DFT-PBEsol run on NaSr₂O₆At (Fm3̄m, #225) finished: VRH shear modulus G = 46.62 GPa, Hill Young's modulus E_H = 118.3 GPa, stiffness matrix element C11 = 178.3 GPa, stiffness matrix element C12 = 38.67 GPa, stiffness matrix element C44 = 35.39 GPa, largest normal-mode wavenumber at the simulation cell's Brillouin-zone center = 725.1 cm⁻¹
SevenNet-0 (machine-learned potential) run on Fe2CoGe (F-43m) finished: VRH shear modulus G = 21.04 GPa, Hill Young's modulus E_H = 60.87 GPa, stiffness matrix element C11 = 204.5 GPa, stiffness matrix element C12 = 180.9 GPa, stiffness matrix element C44 = 30.94 GPa, isotropic Poisson ratio (VRH) = 0.446
MACE-MPA-0 (machine-learned potential) run on CdHg2ZnTe2S2 (Amm2) finished: VRH shear modulus G = 14.17 GPa, Hill Young's modulus E_H = 38.05 GPa, largest normal-mode wavenumber at the simulation cell's Brillouin-zone center = 226.4 cm⁻¹, energy of mixing ΔE_mix (reference states: CdHg₂ZnTe₄ and CdHg₂ZnS₄, both in space group Amm2) = 38.42 meV per atom, isotropic Poisson ratio (VRH) = 0.342, polycrystalline longitudinal sound velocity = 3.077 km/s
DFT-PBEsol run on calcium gallium arsenide CaGa₂As₂ (R3̄m, #166) finished: VRH shear modulus G = 39.73 GPa, Hill Young's modulus E_H = 97.60 GPa, stiffness matrix element C11 = 122.2 GPa, stiffness matrix element C12 = 28.32 GPa, stiffness matrix element C13 = 34.23 GPa, stiffness matrix element C33 = 101.8 GPa
MACE-MPA-0 (machine-learned potential) run on intermetallic Rh₃CuAl₂ (P3m1, #156) finished: VRH shear modulus G = 68.46 GPa, Hill Young's modulus E_H = 179.4 GPa, stiffness matrix element C11 = 250.7 GPa, stiffness matrix element C12 = 101.3 GPa, stiffness matrix element C13 = 104.9 GPa, stiffness matrix element C33 = 303.3 GPa
PET-OMat-S (machine-learned potential) run on Al₄C₂SSe (I4̄, #82) finished: VRH shear modulus G = 65.82 GPa, Hill Young's modulus E_H = 163.5 GPa, stiffness matrix element C11 = 168.1 GPa, stiffness matrix element C12 = 69.00 GPa, stiffness matrix element C13 = 79.98 GPa, stiffness matrix element C33 = 157.3 GPa
PET-OMAD-S (machine-learned potential) run on hafnium tin niobium sulfide HfSn₂NbS₈ (C2/m, #12) finished: VRH shear modulus G = 24.38 GPa, Hill Young's modulus E_H = 59.78 GPa, isotropic Poisson ratio (VRH) = 0.226, polycrystalline longitudinal sound velocity = 3.832 km/s, speed of sound (shear waves, polycrystal) = 2.279 km/s, Θ_D (elastic) = 265.9 K
DFT (r2SCAN) run on CsCl-type CoSi (Pm-3m) (remark: doubtful: the cell is unstable against strain in DFT) finished: VRH shear modulus G = 85.92 GPa, Hill Young's modulus E_H = 227.9 GPa, stiffness matrix element C11 = 310.9 GPa, stiffness matrix element C12 = 172.6 GPa, stiffness matrix element C44 = 99.30 GPa, isotropic Poisson ratio (VRH) = 0.326
PET-MAD-S 1.6+D3(BJ) (machine-learned potential) run on BaSn7P10 (P1) finished: VRH shear modulus G = 17.09 GPa, Hill Young's modulus E_H = 44.44 GPa, isotropic Poisson ratio (VRH) = 0.300, polycrystalline longitudinal sound velocity = 3.622 km/s, speed of sound (shear waves, polycrystal) = 1.936 km/s, Θ_D (elastic) = 217.7 K
PET-OMAD-S (machine-learned potential) run on Ba₂NiSbO₆ (Fm3̄m, #225) finished: VRH shear modulus G = 82.07 GPa, Hill Young's modulus E_H = 206.7 GPa, stiffness matrix element C11 = 231.9 GPa, stiffness matrix element C12 = 98.96 GPa, stiffness matrix element C44 = 94.50 GPa, isotropic Poisson ratio (VRH) = 0.260
MACE-MPA-0 (machine-learned potential) run on Mn2CrGeS6 (R3) finished: VRH shear modulus G = 33.44 GPa, Hill Young's modulus E_H = 84.78 GPa, stiffness matrix element C11 = 110.9 GPa, stiffness matrix element C12 = 43.17 GPa, stiffness matrix element C13 = 38.99 GPa, stiffness matrix element C33 = 87.60 GPa
MACE-MPA-0 (machine-learned potential) run on Mg₂ZrS₃O (Cm, #8) finished: VRH shear modulus G = 19.69 GPa, Hill Young's modulus E_H = 49.39 GPa, largest normal-mode wavenumber at the simulation cell's Brillouin-zone center = 497.6 cm⁻¹, isotropic Poisson ratio (VRH) = 0.254, polycrystalline longitudinal sound velocity = 4.627 km/s, speed of sound (shear waves, polycrystal) = 2.656 km/s
PET-OMat-S (machine-learned potential) run on HfMo2Si6 (C222) finished: VRH shear modulus G = 121.5 GPa, Hill Young's modulus E_H = 297.0 GPa, isotropic Poisson ratio (VRH) = 0.222, polycrystalline longitudinal sound velocity = 6.998 km/s, speed of sound (shear waves, polycrystal) = 4.182 km/s, Θ_D (elastic) = 567.5 K
DFT (LDA) run on barium calcium telluride BaCaTe₂ (P4/mmm, #123) finished: VRH shear modulus G = 21.64 GPa, Hill Young's modulus E_H = 54.70 GPa, stiffness matrix element C11 = 66.07 GPa, stiffness matrix element C12 = 39.04 GPa, stiffness matrix element C13 = 10.61 GPa
DFT-PBEsol run on sodium yttrium oxide NaYO₂ (P6₃/mmc, #194), at 10 GPa finished: VRH shear modulus G = 60.57 GPa, Hill Young's modulus E_H = 157.5 GPa, stiffness matrix element C11 = 285.8 GPa, stiffness matrix element C12 = 92.31 GPa, stiffness matrix element C13 = 63.46 GPa
PET-OMat-S (machine-learned potential) run on intermetallic HfPdMn (I4mm, #107) (remark: not the ground state) finished: VRH shear modulus G = 44.66 GPa, Hill Young's modulus E_H = 118.4 GPa, stiffness matrix element C11 = 148.8 GPa, stiffness matrix element C12 = 107.7 GPa, stiffness matrix element C13 = 93.18 GPa, stiffness matrix element C33 = 135.7 GPa